According to DFT (PBEsol), NaScRuH6 [F-43m] has a cell volume V (Z = 4) of 298.3 Å³. According to r²SCAN+rVV10, Tl2HfTe3 [P21/m] has a cell volume V of 395.4 Å³, a number of formula units Z of 2 and a volume per atom of 32.95 Å³. According to DFT (r2SCAN), CaCoAsF [P4/nmm] has a cell volume V of 123.5 Å³ and a number of formula units Z of 2. According to vdW-DF-cx, MgHgSe2 [R-3m] has a cell volume V (hexagonal axes) of 268.4 Å³ and a number of formula units Z of 3.